RaSrTe2 (space group R-3m) by r2SCAN+rVV10 → energy of formation -2.00 eV/atom
Hf$_{8}$AlPb$_{3}$ (space group No. 89) by PET-OMat-S (machine-learned potential) → energy of formation -0.05 eV/atom
LaScPd$_{2}$Sn$_{2}$ (space group No. 164) by r²SCAN → elastic constant (C11) 180 GPa, elastic constant (C12) 92.8 GPa, elastic constant (C13) 46.8 GPa, elastic constant (C33) 126 GPa, elastic constant (C44) 37.7 GPa, elastic constant (C14) 11.5 GPa
amorphous Ti0.8Ga0.2O1.9 on GaN by r2SCAN with hybrid band edges (remark: a learned potential made the glass) → hole barrier 1.031 eV